Calculated properties

## rhombohedral Ti3InSe6 (space group R-3)
DFT-r2SCAN results
energy below which phonons contribute half of the electrical resistivity at 77 K: 10 meV

## CrCoRuGa (space group F-43m)
DFT-r2SCAN results
shear modulus μ: 112 GPa
E-modulus: 283 GPa
Poisson's coefficient ν: 0.27
density: 9.31 g/cc
bulk modulus B: 201 GPa
Ranganathan–Ostoja-Starzewski anisotropy index: 0.48

## orthorhombic TiGeO4 (space group Cmmm)
an optimally tuned hybrid with spin-orbit coupling results
calculated band gap: 3.40 eV

## monoclinic RhAuTe4 (space group C2/m)
r2SCAN+rVV10 results
Fermi-level density of states g(EF) in the presence of SOC: 0.36 per eV per atom

## hexagonal BiBa2Na2Sb (space group P-6m2)
r2SCAN+rVV10 results
average net Bader charge per Na atom: 0.76 e
average net Bader charge per Ba atom: 1.26 e
average net Bader charge per Bi atom: -2.00 e
average net Bader charge per Sb atom: -2.04 e

## rhombohedral SnHfSi4CGe5 (space group R3)
DFT-r2SCAN results
electronic density of states near the Fermi level (within about 0.4 eV): 0.413 states/eV per atom

## orthorhombic Tl3RbBr4 (space group Cmmm)
DFT-HSE06 results
calculated smallest direct gap: 3.09 eV
calculated band-gap energy (incl. SOC): 2.75 eV
calculated SOC-corrected minimum direct gap: 2.75 eV

## La2Ni2O5 (space group P42/m), (101) surface, 8.3 Å film
r2SCAN+rVV10 results
specific surface energy: 1.50 J/m^2